Computed values

| crystal | space group | system | functional | remark | surface energy [J m-2] |
|---|---|---|---|---|---|
| tetragonal Mn-Pd compound Mn<sub>7</sub>Pd<sub>9</sub> | I4/mmm | (101)-oriented surface | r²SCAN | - | 1.82 |
| Mg3Hg2Se5 | Imm2 | (010) surface | r²SCAN | - | 0.36 |
| Ti2PbB2 | P-6m2 | (10-12) surface | GGA-PBEsol | - | 1.90 |
| orthorhombic magnesium zinc oxide (MgZnO<sub>2</sub>) | Pmc2<sub>1</sub> | (110)-oriented surface | r²SCAN | - | 1.30 |
| triclinic indium aluminum selenide (InAlSe<sub>2</sub>) | P-1 | (100)-oriented surface, 14.8-Å-thick slab | GGA-PBEsol | - | 0.49 |
| NbPt2 | I4/mmm | (110) surface, 7.2 Å film | vdW-DF-cx | doubtful: it includes the strain energy of another functional's geometry | 2.23 |
| hexagonal Sc-Zn-In compound ScZnIn | P6<sub>3</sub>mc | (11-20)-oriented surface, 8.9-Å-thick slab | r²SCAN | - | 1.38 |
| rhombohedral barium manganese ruthenium oxide (Ba<sub>2</sub>MnRuO<sub>6</sub>) | R-3m | (01-18)-oriented surface | r²SCAN | may be polar | 1.11 |
| trigonal cobalt nitride (Co<sub>2</sub>N) | P-31m | (11-20)-oriented surface, 6.9-Å-thick slab | GGA-PBEsol | doubtful | 2.16 |
| monoclinic C<sub>16</sub>H<sub>12</sub>CdCl<sub>2</sub>N<sub>4</sub>O<sub>2</sub> | C2/c | (001)-oriented surface, top layer H, then H and H | r2SCAN+rVV10 | - | 0.20 |
| Ni5PdBe4Zn3 | I4mm | (001) surface, no spin | r²SCAN | - | 1.17 |
| cubic Zr-Ag-Zn compound ZrAgZn<sub>2</sub> | Fm-3m | (110)-oriented surface, 11.3-Å-thick slab | TM | doubtful: it includes the strain energy of another functional's geometry | 1.75 |